First-principles data

Q: What does DFT-PBE give for Cr$_2$AlSn$_2$ (space group Cmce)?
A: The conventional cell volume (Z = 8) is 700.8 Å³ and the volume per atom is 17.52 Å³.

Q: What does rigid-ion Morse (force field) give for SnGe$_2$O$_6$ (space group C2)?
A: The volume of the conventional unit cell is 327.8 Å³ and the number of formula units Z is 2.

Q: What does DFT-HSE06 give for Ni$_8$BC$_3$ (space group P422)?
A: The unit cell volume is 101.5 Å³ and the number of formula units Z is 1.

Q: What does DFT (LDA) give for half-Heusler ZrCoBi?
A: The unit cell volume is 226.0 Å³ and the number of atoms in the cell is 12.

Q: What does r2SCAN+U give for AlTi$_2$O$_4$ (space group I$\bar{4}$)?
A: The volume of the unit cell (Z = 4) is 295.4 Å³ and the volume per atom is 10.55 Å³.

Q: What does DFT-r2SCAN give for Cs$_2$RbNi$_3$H$_9$ (space group R$\bar{3}$m)?
A: The cell volume (hexagonal axes, 45 atoms) is 586.6 Å³.

Task: estimate the rev-vdW-DF2 result for PdTaNbS$_4$Se$_2$ (space group Cm).
Answer: volume of the conventional unit cell 363.9 Å³, number of formula units Z 2 and volume per atom 20.22 Å³

Task: estimate the DFT-r2SCAN result for NaW$_2$N$_3$ (space group R3m).
Answer: cell volume (hexagonal axes, Z = 3) 191.0 Å³

Q: What does MACE-MPA-0 (machine-learned potential) give for WVC$_2$ (space group R3m)?
A: The unit cell volume (hexagonal axes, 12 atoms) is 141.1 Å³.

Task: estimate the DFT-r2SCAN result for cubic AlF$_3$.
Answer: unit-cell volume (Z = 1) 46.48 Å³

Task: estimate the r2SCAN+rVV10 result for Cd3Pd3Zn2 (space group Immm).
Answer: conventional cell volume 256.0 Å³ and number of formula units Z 2

Task: estimate the optPBE-vdW result for Co2PtAl4 (space group R-3m).
Answer: cell volume V (hexagonal axes) 291.2 Å³ and number of atoms in the cell 21

Q: What does BEEF-vdW give for BaCu3O4 (space group Cmmm)?
A: The cell volume V is 252.4 Å³ and the number of atoms in the cell is 16.

Task: estimate the r2SCAN+U result for Ac$_2$MgMoO$_6$ (space group P$\bar{1}$).
Answer: unit cell volume (Z = 1) 132.2 Å³ and volume per atom 13.22 Å³

Q: What does DFT-PBE give for β-quartz GeO$_2$?
A: The conventional cell volume is 151.5 Å³, the number of formula units Z is 3 and the volume per atom is 16.83 Å³.

Task: estimate the DFT-r2SCAN result for In$_4$Ga$_3$N$_2$As$_5$ (space group R3m).
Answer: unit cell volume (hexagonal axes, 42 atoms) 937.1 Å³